DFT results

r2SCAN run on BaSrAuGe2Si (No. 69), (0 0 1)-oriented surface, top layer half a layer of Ba, then 2 Ge finished: outward shift δz of outer Ba atoms with respect to mid-slab = 0.03 Å
r2SCAN+rVV10 run on As2Se3 (No. 12), (1 0 0)-oriented surface, top layer Se, then As finished: outward shift δz of outer Se atoms with respect to mid-slab = 0.01 Å
r2SCAN run on SrMg2Ir (No. 63), (0 0 1)-oriented surface, top layer Mg, then SrIr finished: outward shift δz of outer Mg atoms with respect to mid-slab = -0.08 Å
r2SCAN run on Sr2Ca(BO3)2 (No. 12), (1 1 -2)-oriented surface, top layer O, then SrO finished: outward shift δz of outer O atoms with respect to mid-slab = -1.25 Å
r2SCAN run on NiUSe3 (No. 62), (0 1 0)-oriented surface, top layer half a layer of Ni, then Se finished: outward shift δz of outer Ni atoms with respect to mid-slab = -0.47 Å
r2SCAN+rVV10 run on ordered Sb2Se2.25S0.75 (No. 2), (0 1 2)-oriented surface, top layer SeS, then 4 Sb finished: outward shift δz of outer Se atoms with respect to mid-slab = -0.06 Å, outward shift δz of outer S atoms with respect to mid-slab = -0.22 Å
r2SCAN run on GaVO2 (No. 166), (0001)-oriented surface, top layer half a layer of Ga, then O finished: outward shift δz of outer Ga atoms with respect to mid-slab = -0.42 Å
r2SCAN run on La3Co2Zn2 (No. 12), (0 0 1)-oriented surface, top layer La, then Zn finished: outward shift δz of outer La atoms with respect to mid-slab = -0.05 Å
r2SCAN run on Rh2O3(II)-type In2O3, (0 0 1)-oriented surface, top layer half a layer of O, then O and In finished: outward shift δz of outer O atoms with respect to mid-slab = -0.19 Å
r2SCAN run on Sc4AsSe4 (No. 87), (1 0 1)-oriented surface, top layer Se, then Sc finished: outward shift δz of outer Se atoms with respect to mid-slab = 0.00 Å
r2SCAN run on Ni2Zn3Ge (No. 227), (1 0 0)-oriented surface, top layer half a layer of Zn, then Zn finished: outward shift δz of outer Zn atoms with respect to mid-slab = -0.48 Å
r2SCAN run on Mn3ZnC (No. 221), (1 1 0)-oriented surface, top layer half a layer of Mn, then MnZnC finished: outward shift δz of outer Mn atoms with respect to mid-slab = -0.31 Å
r2SCAN+rVV10 run on Cu2AuGaTe4 (No. 121), (1 0 1)-oriented surface, top layer half a layer of Au, then Te finished: outward shift δz of outer Au atoms with respect to mid-slab = -0.96 Å
r2SCAN run on ordered Hf0.25Zr0.75N (No. 166), (0001)-oriented surface, top layer half a layer of Zr, then N, Zr and N finished: outward shift δz of outer Zr atoms with respect to mid-slab = -0.25 Å
r2SCAN run on CaLa2C (P-3m1), (10-11) surface, ending in half a plane of Ca over La finished: outward shift δz of outer Ca atoms with respect to mid-slab = -0.07 Å
r2SCAN+rVV10 run on C20H26O16Zn2 (No. 2), (1 0 0)-oriented surface, top layer Zn, then O finished: outward shift δz of outer Zn atoms with respect to mid-slab = -0.47 Å